NbAs2 in C2/m by PET-OMat-S (machine-learned potential) => volume of the conventional unit cell (12 atoms) 223.1 Å³
KScTe4 in P4/nbm by MS1 => unit cell volume (Z = 2) 393.1 Å³, volume per atom 32.76 Å³
Mo2Ge in I4/mmm by r²SCAN => cell volume 90.60 Å³, number of atoms in the cell 6, volume per atom 15.10 Å³
LiIn2Ge in Fm-3m by GGA-PBEsol => unit cell volume 342.2 Å³, number of atoms in the cell 16, volume per atom 21.39 Å³
Hf2Ti2CrN4 in Cm by r²SCAN => unit cell volume (18 atoms) 203.6 Å³, volume per atom 11.31 Å³
Mg3Be3Se4Te2 in P3m1 by GGA-PBEsol => volume of the conventional unit cell (Z = 1) 278.9 Å³, volume per atom 23.25 Å³
In4Se3S in P3m1 by LDA => unit cell volume 220.9 Å³, number of formula units Z 1
LuNiCuZn in R3m by LDA => unit cell volume (hexagonal axes) 181.1 Å³, number of atoms in the cell 12, volume per atom 15.09 Å³
BaGeSi in P-6m2 by r²SCAN => cell volume 80.62 Å³, number of atoms in the cell 3
SnGe3STe2Se in P1 by AM05 => volume of the unit cell 205.9 Å³, number of formula units Z 1
Ga2Al3NP4 in R3m by HSE06 => conventional cell volume (hexagonal axes, Z = 3) 547.8 Å³
SnSi3O8 in C2/m by PET-OMat-S (machine-learned potential) => unit-cell volume 217.5 Å³, number of formula units Z 2
Sn2Ge5C in Pm by r²SCAN => conventional cell volume 180.5 Å³, number of formula units Z 1
LaCeNi4As4 in P4/mmm by r²SCAN => volume of the conventional unit cell 169.9 Å³, number of atoms in the cell 10
Ti3VB4 in Cm by SevenNet-l3i5 (machine-learned potential) => unit cell volume (16 atoms) 161.8 Å³
SrNbO3 in P4/mbm by PET-OMat-S (machine-learned potential) => volume of the conventional unit cell (10 atoms) 135.9 Å³